First-principles data

Formula & Functional & VBO (film − the substrate) [eV] & CBO (film − the substrate) [eV] \\
\hline
orthorhombic PdF$_{4}$(010) on wolframite-type InNbO$_{4}$(010) & r²SCAN+rVV10 with HSE06 band edges & -1.14 & -3.05 \\
hexagonal InGaO$_{3}$(10$\bar{1}$0) on hexagonal YSF(0001) & r²SCAN+rVV10 with HSE06 band edges & -1.26 & -1.49 \\